First-principles data

Zn₂SeTe (#59) / DFT-LDA / minimum optical phonon frequency ω_min at the Γ point (imaginary modes negative) -35.49 1/cm
SrTiF5 (C2/c) / r2SCAN meta-GGA / minimum optical phonon frequency ω_min at the Γ point (imaginary modes negative) 36.19 1/cm
Cs₂Pd₂PtSe₄ (#69), (010) plane strained biaxially by -0.75% / DFT (PBEsol) / minimum optical phonon frequency ω_min at the Γ point (imaginary modes negative) 44.06 1/cm
NbAuLi (#67) / PET-OMat-S (machine-learned potential) / minimum optical phonon frequency ω_min at the Γ point (imaginary modes negative) 33.42 1/cm
Ni₅Ga₂Si (#139) / SevenNet-0 (machine-learned potential) / minimum optical phonon frequency ω_min at the Γ point (imaginary modes negative) 98.74 1/cm
cobalt monoboride (#62), +1.6% (001) biaxial strain, out-of-plane dimension fixed / HISS / minimum optical phonon frequency ω_min at the Γ point (imaginary modes negative) 172.4 1/cm
Ba₂Cu₃Al (#8) / PET-MAD-S 1.6 (machine-learned potential) / minimum optical phonon frequency ω_min at the Γ point (imaginary modes negative) 52.49 1/cm
HgGa₄Sb₄S (#160) / DFT (PBEsol) / minimum optical phonon frequency ω_min at the Γ point (imaginary modes negative) 23.46 1/cm
LaSb2O4I (P4/mmm) / MACE-MPA-0 (machine-learned potential) / minimum optical phonon frequency ω_min at the Γ point (imaginary modes negative) 10.12 1/cm
CuAg₂SnTe₄ (#121) / DFT-LDA / minimum optical phonon frequency ω_min at the Γ point (imaginary modes negative) 45.05 1/cm
BaCaMg (#107) / PET-OMAD-S (machine-learned potential) / minimum optical phonon frequency ω_min at the Γ point (imaginary modes negative) 83.78 1/cm
Li₂Hg₂TeSe (#12) / PET-MAD-S 1.6 (machine-learned potential) / minimum optical phonon frequency ω_min at the Γ point (imaginary modes negative) 23.65 1/cm
Ag₂HgZrSTe₃ (#8) / PET-OMAD-S (machine-learned potential) / minimum optical phonon frequency ω_min at the Γ point (imaginary modes negative) 18.27 1/cm
TiRhGa (#194) / DFT (PBEsol) / minimum optical phonon frequency ω_min at the Γ point (imaginary modes negative) 59.32 1/cm / basal-plane resistivity due to electron-phonon scattering at 300 K 27.16 μΩ-cm / phonon-limited resistivity along the c axis at 300 K 17.84 μΩ-cm / total EPC strength λ 0.465 / electron MFP at 300 K 4.716 nm
RuPb₂ (#140) / PET-MAD-S 1.6 (machine-learned potential) / minimum optical phonon frequency ω_min at the Γ point (imaginary modes negative) 50.18 1/cm
InAl₂GaAs₂Sb₂ (#6), (010) plane strained biaxially by +0.75% / r2SCAN meta-GGA / minimum optical phonon frequency ω_min at the Γ point (imaginary modes negative) 45.21 1/cm
C₅FeO₅ (#15), at a pressure of 3 GPa / r²SCAN+D3(BJ) / minimum optical phonon frequency ω_min at the Γ point (imaginary modes negative) 46.36 1/cm
Sc4AsSe3 (Cmmm) / HSE06 hybrid DFT / minimum optical phonon frequency ω_min at the Γ point (imaginary modes negative) 86.03 1/cm
Ru3Pt2NiAl2 (P4/mmm) / PET-OMat-S (machine-learned potential) / minimum optical phonon frequency ω_min at the Γ point (imaginary modes negative) 75.69 1/cm
YSc2AlN4 (Pmmm) / DFT (PBEsol) / minimum optical phonon frequency ω_min at the Γ point (imaginary modes negative) -155.9 1/cm
MoFeIr₂ (#119) / DFT (PBEsol) / minimum optical phonon frequency ω_min at the Γ point (imaginary modes negative) 127.2 1/cm
Ba2SbO6 (Fm-3m) / DFT (PBEsol) / minimum optical phonon frequency ω_min at the Γ point (imaginary modes negative) 77.72 1/cm
cadmium telluride (#160) / DFT (PBEsol) / minimum optical phonon frequency ω_min at the Γ point (imaginary modes negative) 23.75 1/cm
CsAuF6 (R-3m) / PET-MAD-S 1.6 (machine-learned potential) / minimum optical phonon frequency ω_min at the Γ point (imaginary modes negative) -56.71 1/cm